Calculated properties

When MgZn7Se8 in F-43m is calculated with ensemble Monte Carlo (on r²SCAN's valleys corrected by HSE06), the (v$_{peak}$ − v$_d$(2E_peak))/v$_{peak}$ for electrons is 32 %, the peak electron drift velocity is 1.83 10⁷ cm/s, the field required for 90% of maximum electron velocity is 27 kV/cm, the electron mobility parallel to the electric field (Monte Carlo) is 750 cm2/V·s, the field E$_{peak}$ of maximum electron drift velocity is 35 kV/cm and the ensemble-averaged electron energy at a field strength of 100 kV/cm is 1.139 eV.